Simulation summary

Compound  Space group  Case  Method  Remark  Result
CN<sub>2</sub>O<sub>2</sub>Sm<sub>2</sub>  P-3m1, #164  -  OFR2  -  magnetization M 1.43 μ_B/atom
CoO<sub>3</sub>Rb<sub>2</sub>  Cmce, #64  -  r²SCAN+U  -  magnetization M 0.00 μ_B/atom
CsO<sub>9</sub>P<sub>3</sub>Zn  R3, #146  -  r²SCAN shifted to the HSE06 gap  -  direct absorption onset at α = 1 μm⁻¹ 7.56 eV; theoretical blueshift of the absorption onset from the bandgap 0.54 eV; direct absorption onset at α = 10 μm⁻¹ 8.74 eV; direct optical absorption coefficient α at λ = 589 nm 0.00 per μm; maximum theoretical PV efficiency for a 0.5-micrometer-thick absorber (direct absorption only) 0.0 %
Ru2Ni3Ag  P4/mmm  -  HSE06 hybrid DFT  -  heat of formation 0.33 eV atom⁻¹
LaAg5Al7  Imm2  -  r2SCAN meta-GGA  -  elastic constant C<sub>11</sub> 164 GPa; elastic constant C<sub>12</sub> 67.4 GPa; elastic constant C<sub>13</sub> 57.0 GPa; elastic constant C<sub>22</sub> 174 GPa; elastic constant C<sub>23</sub> 54.6 GPa; elastic constant C<sub>33</sub> 185 GPa
FeO<sub>7</sub>P<sub>2</sub>Rb  P2<sub>1</sub>/c, #14  -  r²SCAN+U  -  paramagnetic Curie–Weiss temperature -59 K
SrIr2Zn  R-3m  -  r2SCAN meta-GGA  -  DOS within ~0.4 eV of E<sub>F</sub> 0.655 states/eV per atom
MnRuP  P-62m  99Ru Mössbauer spectrum  r2SCAN meta-GGA  -  chemical isomer shift of Ru relative to ruthenium metal -0.45 mm/s; Ru quadrupole coupling constant 0.09 mm/s; electric field gradient V<sub>zz</sub> at Ru 1.22 ×10²¹ V/m²; (V<sub>xx</sub> − V<sub>yy</sub>)/V<sub>zz</sub> at the Ru site 0.80
Ag<sub>2</sub>Mg<sub>4</sub>Rh  R-3m, #166  -  r2SCAN meta-GGA  -  Rh 4d PDOS per atom integrated over occupied states 9.0; DOS-weighted average of E − E<sub>F</sub> over occupied Rh 4d states -1.86 eV; Ag 4d PDOS per atom integrated over occupied states 9.9; DOS-weighted average of E − E<sub>F</sub> over occupied Ag 4d states -5.40 eV
AuIn  -  (001)-cut slab, thickness ≈ 13 Å, Ag substituted for the outermost In  DFT (PBEsol)  -  work function 4.56 eV
Gd<sub>10</sub>O<sub>3</sub>Si<sub>8</sub>  P6/mmm, #191  Gd-155 Moessbauer spectrometry  r2SCAN meta-GGA  -  mean isomer shift δ with respect to a source in SmPd<sub>3</sub> 0.51 mm/s
wurtzite AlN  -  H diffusing interstitially, charge state -1  CCSD(T) embedded in RPA+  this method missed its lab check  E<sub>m</sub> along [0 0 1] 1.89 eV